First-principles data

Calculations on BiHgSb in P2_1/m with r2SCAN+rVV10 yield a reflectance (450 nm) of 58 %, a reflectance (550 nm) of 57 %, a reflectance (633 nm) of 51 % and a reflectance (650 nm) of 50 %.

Calculations on ZnAuBaGe2 in I-4m2 with r2SCAN meta-GGA yield a reflectance (450 nm) of 53 %, a reflectance (550 nm) of 50 %, a reflectance (633 nm) of 47 % and a reflectance (650 nm) of 47 %.

With r2SCAN meta-GGA, we obtain for Au4Cu3Ni2 in C2/m a reflectance (450 nm) of 56 %, a reflectance (550 nm) of 62 %, a reflectance (633 nm) of 66 % and a reflectance (650 nm) of 66 %.

With r2SCAN meta-GGA, we obtain for Ni2YCaGe4 in Amm2 a reflectance (450 nm) of 41 %, a reflectance (550 nm) of 44 %, a reflectance (633 nm) of 43 % and a reflectance (650 nm) of 43 %.

Calculations on Ru3La2Si5 in Ibam with r2SCAN meta-GGA yield a reflectance (450 nm) of 41 %, a reflectance (550 nm) of 45 %, a reflectance (633 nm) of 46 % and a reflectance (650 nm) of 46 %.

With r2SCAN meta-GGA, we obtain for PdScGe in Pnma a reflectance (450 nm) of 46 %, a reflectance (550 nm) of 46 %, a reflectance (633 nm) of 49 % and a reflectance (650 nm) of 50 %.

With r2SCAN meta-GGA, we obtain for Al4Ni2YCa in Amm2 a reflectance (450 nm) of 53 %, a reflectance (550 nm) of 50 %, a reflectance (633 nm) of 49 % and a reflectance (650 nm) of 50 %.

Calculations on Ca2Pd2ZnGa in Ibam with r2SCAN meta-GGA yield a reflectance (450 nm) of 54 %, a reflectance (550 nm) of 71 %, a reflectance (633 nm) of 75 % and a reflectance (650 nm) of 75 %.

Calculations on Zr6MoZn5 in Cmmm with r2SCAN meta-GGA yield a reflectance (450 nm) of 53 %, a reflectance (550 nm) of 56 %, a reflectance (633 nm) of 54 % and a reflectance (650 nm) of 53 %.

With r2SCAN meta-GGA, we obtain for NiAsSe in Pca2_1 a reflectance (450 nm) of 53 %, a reflectance (550 nm) of 49 %, a reflectance (633 nm) of 50 % and a reflectance (650 nm) of 50 %.

Calculations on AgRh4Ca2Sb3 in P-4m2 with r2SCAN meta-GGA yield a reflectance (450 nm) of 47 %, a reflectance (550 nm) of 51 %, a reflectance (633 nm) of 55 % and a reflectance (650 nm) of 56 %.

With r2SCAN meta-GGA, we obtain for Bi4AuPd15 in P4/mmm a reflectance (450 nm) of 64 %, a reflectance (550 nm) of 66 %, a reflectance (633 nm) of 67 % and a reflectance (650 nm) of 67 %.

With r2SCAN meta-GGA, we obtain for BiAu3Ca2 in Pmm2 a reflectance (450 nm) of 42 %, a reflectance (550 nm) of 39 %, a reflectance (633 nm) of 54 % and a reflectance (650 nm) of 57 %.

Calculations on ullmannite-type NiSbSe with r2SCAN meta-GGA yield a reflectance (450 nm) of 55 %, a reflectance (550 nm) of 47 %, a reflectance (633 nm) of 50 % and a reflectance (650 nm) of 50 %.

Calculations on Pd4Y5Ge6 in Immm with r2SCAN meta-GGA yield a reflectance (450 nm) of 46 %, a reflectance (550 nm) of 47 %, a reflectance (633 nm) of 47 % and a reflectance (650 nm) of 47 %.

With r2SCAN meta-GGA, we obtain for Eu2LiH4 in I4/mmm a reflectance (450 nm) of 23 %, a reflectance (550 nm) of 27 %, a reflectance (633 nm) of 30 % and a reflectance (650 nm) of 29 %.

Calculations on Au2ScCaSi2 in P-6m2 with r2SCAN meta-GGA yield a reflectance (450 nm) of 47 %, a reflectance (550 nm) of 46 %, a reflectance (633 nm) of 40 % and a reflectance (650 nm) of 38 %.

Calculations on AlAuZr2 in I4/mmm with r2SCAN meta-GGA yield a reflectance (450 nm) of 46 %, a reflectance (550 nm) of 43 %, a reflectance (633 nm) of 47 % and a reflectance (650 nm) of 48 %.

With r2SCAN meta-GGA, we obtain for Sn2Au6Ba in P4/mmm a reflectance (450 nm) of 66 %, a reflectance (550 nm) of 65 %, a reflectance (633 nm) of 61 % and a reflectance (650 nm) of 58 %.

With r2SCAN meta-GGA, we obtain for La4AgC in C2/c a reflectance (450 nm) of 47 %, a reflectance (550 nm) of 53 %, a reflectance (633 nm) of 53 % and a reflectance (650 nm) of 54 %.

With r2SCAN meta-GGA, we obtain for Cu4Se3 in Fd-3m a reflectance (450 nm) of 26 %, a reflectance (550 nm) of 20 %, a reflectance (633 nm) of 6 % and a reflectance (650 nm) of 4 %.

Calculations on Ag7Mg2Ba3 in R-3m with r2SCAN meta-GGA yield a reflectance (450 nm) of 66 %, a reflectance (550 nm) of 72 %, a reflectance (633 nm) of 72 % and a reflectance (650 nm) of 72 %.

Calculations on ZnIr4Ca2Si3 in P-4m2 with r2SCAN meta-GGA yield a reflectance (450 nm) of 55 %, a reflectance (550 nm) of 56 %, a reflectance (633 nm) of 55 % and a reflectance (650 nm) of 56 %.

Calculations on MnMoSc2 in P4mm with r2SCAN meta-GGA yield a reflectance (450 nm) of 50 %, a reflectance (550 nm) of 52 %, a reflectance (633 nm) of 53 % and a reflectance (650 nm) of 54 %.